Simulation summary

r2SCAN+rVV10 gives Bi4Ge3O12 (I-43d) a unit cell volume (Z = 4) of 1147 Å³.
r²SCAN gives AlGa (Pm-3m, cubic) a unit cell volume of 33.83 Å³ and a number of formula units Z of 1.
r²SCAN predicts that Ba₃Ca₄H₁₂BrCl (P-6, hexagonal) has a unit cell volume (Z = 1) of 338.7 Å³.
r²SCAN predicts that LaAu₄Zn₂Al (R-3m, rhombohedral) has a unit cell volume (hexagonal axes) of 460.6 Å³, a number of formula units Z of 3 and a volume per atom of 19.19 Å³.